First-principles data

At the HSE06 level, N on Si's site next to interstitial F in diamond cubic Si (space group Fd-3m) shows an Eb (p-type limit, EF = Ev, > 0 is attractive) of 0.83 eV, an Eb (EF = Ev + Eg/2, > 0 is attractive) of 1.87 eV, an Eb (n-type limit, EF = Ec, > 0 is attractive) of 1.55 eV and an Eb (neutral defects, > 0 is attractive) of 2.44 eV. According to a fit to the RPA's screening (on r2SCAN's bands), the zinc indium hafnium nitride ZnIn2HfN4 (space group Pmn21) has a screening wave vector of 1.37 Å⁻¹.